Computed values

* CaCu$_{3}$Ga$_{2}$ [Cmcm]: r2SCAN meta-GGA states at the Fermi level 0.34 per eV per atom
* SrWON$_{2}$ [P1], S substitutional on N, site at 0.26 0.71 0.74, multiplicity 1, Wyckoff letter a: r2SCAN with HSE06 band edges (remark: further charges may be stable) transition level above valence band (+1/-1) 1.21 eV, transition level below conduction band (+1/-1) 0.20 eV
* calcium monoaluminate [R3]: r2SCAN meta-GGA net magnetic moment 0.00 μB/atom
* Zr$_{3}$Ti$_{2}$Pt$_{3}$ [P6$_{3}$/mcm]: r2SCAN meta-GGA states at the Fermi level 0.70 per eV per atom
* Bi$_{3}$InSn$_{2}$Se$_{8}$ [C2/m], Pb substitutional on Bi, Wyckoff position 4i (0.35, 0, 0.14): r2SCAN+rVV10 with HSE06 band edges transition level above valence band (0/-1) 0.00 eV, transition level below conduction band (0/-1) 0.65 eV
* Fe2P-type Pt2Ge [P-62m]: DFT-LDA density of states within about 0.2 eV of the Fermi level 0.223 states/eV per atom
* Cs4PoS [P4/mmm]: r2SCAN+rVV10 mean electron effective mass 0.35 m_e
* CaLuS$_{2}$ [P6$_{3}$/mmc]: DFT (PBEsol) lowest optical phonon at the zone centre (negative if imaginary) 57.46 cm⁻¹, resistivity from phonons at 300 K (in the basal plane) 24.18 μΩ cm, resistivity from phonons at 300 K (along c) 22.14 μΩ cm, electron-phonon coupling constant λ 0.317, electrons' mean free path at 300 K 7.968 nm